formula  space group  theory  result
Sn3Ge12Pb  P3m1  DFT (r2SCAN)  cell volume (Z = 1) 418.3 Å³
TiRh2Al  Fm-3m  DFT (r2SCAN)  cell volume (16 atoms) 224.4 Å³; volume per atom 14.03 Å³
LiPtF₆  R3̄, rhombohedral  DFT-PBE  cell volume (hexagonal axes) 317.5 Å³; number of atoms in the cell 24
Pb₃SSeTe  P3m1, trigonal  DFT (LDA)  cell volume (6 atoms) 168.2 Å³; volume per atom 28.03 Å³
Hf2MnGa6  C2/m  DFT (r2SCAN)  cell volume 300.1 Å³; number of atoms in the cell 18
Ta₄NbRh₅  P4/mmm, tetragonal  DFT (r2SCAN)  cell volume 156.2 Å³; number of atoms in the cell 10
CuIr₂O₅  P2₁, monoclinic  DFT (r2SCAN)  cell volume 169.8 Å³; number of atoms in the cell 16
Ti₅P₃O  P6₃/mcm, hexagonal  DFT (r2SCAN)  cell volume (18 atoms) 231.5 Å³